Compound; Space group; Theory; Remark; Result
rhombohedral BeZn4S4Te; R3m; hybrid DFT (HSE06); -; "unit cell volume (hexagonal axes) 614.8 Å³; number of formula units Z 3"
monoclinic Rb2VBr4I2; C2/m; DFT (r2SCAN); -; conventional cell volume (Z = 2) 639.7 Å³
cubic MoGa4; Im-3m; DFT (r2SCAN); -; "unit cell volume 198.7 Å³; number of atoms in the cell 10; volume per atom 19.87 Å³"
monoclinic cadmium thiogermanate; Cc; r²SCAN+rVV10; -; "cell volume V 1023 Å³; number of formula units Z 4; volume per atom 23.26 Å³"
hexagonal Cr3N; P6_322; hybrid DFT (HSE06); -; unit cell volume (Z = 2) 77.58 Å³
monoclinic LiCu3Ge2O6; C2/m; hybrid DFT (HSE06); -; cell volume (Z = 2) 250.8 Å³
tetragonal WMo2Cr; P4mm; DFT (r2SCAN); -; volume of the unit cell (4 atoms) 58.79 Å³
tetragonal MgZn3Zr4Bi4; I4mm; hybrid DFT (HSE06); -; "cell volume V 554.9 Å³; number of atoms in the cell 24; volume per atom 23.12 Å³"
rhombohedral K4Ti9Sb6Te6; R-3m; r²SCAN+rVV10; -; "unit cell volume (hexagonal axes) 2021 Å³; number of atoms in the cell 75"
Cd5Te4Se; P3m1; r²SCANh; -; "volume of the conventional unit cell 675.6 Å³; number of formula units Z 2; volume per atom 33.78 Å³"
rhombohedral MgTiO2; R-3m; hybrid DFT (HSE06); -; unit cell volume (hexagonal axes, 12 atoms) 116.9 Å³
CsAgTe; P-6m2; DFT (PBEsol); -; "volume of the conventional unit cell 108.1 Å³; number of atoms in the cell 3"
tetragonal Ta4Al5; I4/mmm; DFT (r2SCAN); -; "unit cell volume 293.8 Å³; number of atoms in the cell 18; volume per atom 16.32 Å³"
cubic GdPt6Pb; Fm-3m; DFT (r2SCAN); -; "volume of the conventional unit cell (Z = 4) 554.2 Å³; volume per atom 17.32 Å³"
Mn8P2Sb5As; Cm; DFT (r2SCAN); doubtful: it relaxed to a cell whose proportions differ from the given one's by over 8%; cell volume V (32 atoms) 626.6 Å³
B2 HfRh; -; DFT (PBE); -; volume of the unit cell (Z = 1) 35.10 Å³